Crystal	Space group	Theory	Result
L12 CrNi₃	#221	vdW-DF2	cell volume (Z = 1) 47.95 Å³
Ag1 Sb2	#164	r2SCAN	cell volume 77.05 Å³; number of atoms in the cell 3
F1 Si1 Y1	#63	r2SCAN	cell volume (Z = 4) 198.6 Å³
Au2 S4 Si1 Zn1	#121	PET-OMAD-S (machine-learned potential)	cell volume 320.6 Å³; number of formula units Z 2; volume per atom 20.04 Å³
CdSiAs2	Pmn21	PET-OMat-S (machine-learned potential)	cell volume (8 atoms) 202.2 Å³; volume per atom 25.28 Å³
Ca2InBi3	C2/c	r2SCAN+rVV10	cell volume (Z = 4) 719.5 Å³
B1 Mg1 Ni3	#221	LDA	cell volume 54.13 Å³; number of atoms in the cell 5
ScMg2Ni	Cmcm	PBE	cell volume (16 atoms) 308.0 Å³
O3 Se1 Tl2	#164	r2SCAN+rVV10	cell volume (12 atoms) 243.1 Å³
CsBi2	Fd-3m	PBE	cell volume (24 atoms) 951.7 Å³; volume per atom 39.65 Å³
C2 Fe1 Sc2	#12	r2SCAN	cell volume (20 atoms) 267.2 Å³
Nb5 Ta2	#166	MACE-MPA-0 (machine-learned potential)	cell volume (hexagonal axes, Z = 3) 384.4 Å³
K2 Li1 Sb1	#160	HSE06	cell volume (hexagonal axes, Z = 3) 411.2 Å³
La2 Lu2 S4 Se1 Te1	#5	r2SCAN+D4+SOC	cell volume 608.9 Å³; number of formula units Z 2; volume per atom 30.45 Å³
Ag1 In1 Se2	#166	LDA	cell volume (hexagonal axes) 254.4 Å³; number of atoms in the cell 12
Sm2Fe15Ga2C3	R-3m	PBE	cell volume (hexagonal axes, 66 atoms) 829.0 Å³
F3 I1 O1	#19	r2SCAN+rVV10	cell volume 296.2 Å³; number of atoms in the cell 20
Na2 S3 Se1 Si1 Sr1	#8	PBEsol	cell volume 358.0 Å³; number of atoms in the cell 16
Mo6 Na2 O17	#71	r2SCAN	cell volume (Z = 2) 618.5 Å³
B2 Hf1 Ta1	#123	PBEsol	cell volume 50.69 Å³; number of atoms in the cell 4
rock-salt SnTe	#225	SG4	cell volume 245.0 Å³; number of atoms in the cell 8; volume per atom 30.63 Å³
Bi1 Ca1 O6 Os1	#163	r2SCAN	cell volume (Z = 2) 250.2 Å³; volume per atom 13.90 Å³
Ac1 Ga2 La1 O6	#44	r2SCAN	cell volume 241.4 Å³; number of atoms in the cell 20
CsBa2La4Al3Ti2Ta2O22	P21/c	r2SCAN	cell volume (Z = 2) 933.1 Å³